## AsBrCa3Cl2 in P4/mmm, tetragonal
PET-OMAD-S (machine-learned potential) results
C44: 19.07 GPa
polycrystalline Poisson's ratio ν (Hill average): 0.231
longitudinal wave speed cL in a polycrystal: 4.917 km/s
aggregate shear-wave velocity VS: 2.909 km/s
Debye temperature (elastic): 319.4 K

## C24H18CuN8O2 in P-1, triclinic
r²SCAN+rVV10 results
energy above the hull (EAH): 300 meV per atom
cohesive energy: 5.16 eV per atom
mass per unit volume: 1.71 g/cm³

## yttrium nickel phosphide YNi4P2 in P42/mnm, tetragonal
r2SCAN results
real part of the dielectric function at 633 nm: -3.2
imaginary part of the dielectric constant at a wavelength of 633 nm: 14

## silver scandium fluoride Ag5ScF8 in C2, monoclinic
r2SCAN results
computed band-gap energy: 1.36 eV

## intermetallic BaAgIn in C2/m, monoclinic
r2SCAN results
mean Bader charge on barium atoms: 1.19 e
mean Bader charge on silver atoms: -0.72 e
mean Bader charge on indium atoms: -0.47 e

## B2BaCdO6Sr in Cm, monoclinic
LDA results
remark: doubtful
harmonic average of the effective mass of holes over crystal directions: 1.304 m0

## RuSi2 in Cmce
HSE06 results
computed direct gap Eg^dir: 1.14 eV
computed electronic band gap Eg with SOC included: 1.13 eV

## calcium bismuth nickel oxide Ca2BiNiO6 in P21/m, monoclinic
r²SCAN+U results
d(log moment)/d(log volume): 1.37
modulus of hydrostatic compression: 130 GPa

## B2NiO6Sr2 in C2/m, monoclinic, at 300 K
r²SCAN+U results
phonon frequency below which 50% of the heat is carried for a grain size of 100 nm: 81 1/cm
phonon frequency below which 90% of the heat is carried for a grain size of 100 nm: 245 1/cm

## palladium iridium fluoride PdIrF6 in R-3, rhombohedral
r²SCAN and HSE06 results
wavenumber of the most intense infrared band: 548 1/cm
integrated intensity of the strongest infrared absorption band: 1153 km/mol
total intensity of the IR-active modes: 2127 km/mol
highest LO frequency of the IR-active modes: 640 1/cm

## AgAsO3 in C2/m, monoclinic
PBEsol results
lowest zone-center optical phonon frequency (negative if imaginary): 56.87 1/cm

## SrMgIn6 in P4/mmm
r2SCAN results
real part of the dielectric function at 633 nm: -15
imaginary part of the dielectric constant at a wavelength of 633 nm: 24